{"formula": "ordered CuS0.8Te0.2", "sg": "I-4", "xc": "MACE-MPA-0 (machine-learned potential)", "unit cell volume (20 atoms) [Å³]": 384.7}
{"formula": "Pd2Si", "sg": "P-62m", "xc": "DFT-PBEsol", "volume of the unit cell [Å³]": 124.8, "number of formula units Z": 3}
{"formula": "Bi2Ge2Se7", "sg": "C2/m", "xc": "DFT-r2SCAN", "conventional cell volume (Z = 2) [Å³]": 671.2}
{"formula": "GaAuSiF6", "sg": "P2", "xc": "DFT-r2SCAN", "cell volume V [Å³]": 1163, "number of formula units Z": 8}
{"formula": "MnC2O6", "sg": "P21/c", "xc": "PBE+D3(BJ)", "unit-cell volume (18 atoms) [Å³]": 252.5}
{"formula": "Tc2SrRb2O5F2", "sg": "I4/mmm", "xc": "DFT-r2SCAN", "unit-cell volume (24 atoms) [Å³]": 348.0}
{"formula": "Al8MoTi3", "sg": "Imm2", "xc": "DFT-PBEsol", "unit cell volume [Å³]": 368.6, "number of formula units Z": 2, "volume per atom [Å³]": 15.36}
{"formula": "AlTiO3", "sg": "R-3", "xc": "DFT-r2SCAN", "volume of the unit cell (hexagonal axes, Z = 6) [Å³]": 285.5}
{"formula": "Mg2Pb3Se5", "sg": "R-3m", "xc": "DFT-PBEsol", "unit cell volume (hexagonal axes) [Å³]": 754.4, "number of formula units Z": 3}
{"formula": "LaBaNaBr6", "sg": "P3", "xc": "DFT-HSE06", "unit cell volume (9 atoms) [Å³]": 278.1}
{"formula": "UFr2F7", "sg": "C2/c", "xc": "r2SCAN+U", "unit-cell volume (Z = 4) [Å³]": 768.8}
{"formula": "InBi", "sg": "P2/m", "xc": "MACE-MPA-0 (machine-learned potential)", "unit cell volume [Å³]": 60.92, "number of formula units Z": 1}
{"formula": "CuIn2", "sg": "P-3m1", "xc": "DFT-PBEsol", "cell volume V [Å³]": 123.4, "number of atoms in the cell": 6, "volume per atom [Å³]": 20.56}
{"formula": "Fe4MnZnO8", "sg": "F-43m", "xc": "r2SCAN+U", "unit-cell volume (56 atoms) [Å³]": 612.6, "volume per atom [Å³]": 10.94}
{"formula": "InCsTe2", "sg": "C2/c", "xc": "r2SCAN+rVV10", "volume of the conventional unit cell (Z = 16) [Å³]": 2746}
{"formula": "Zn2SSe", "sg": "R3m", "xc": "DFT-r2SCAN", "cell volume V (hexagonal axes) [Å³]": 253.2, "number of formula units Z": 3, "volume per atom [Å³]": 21.10}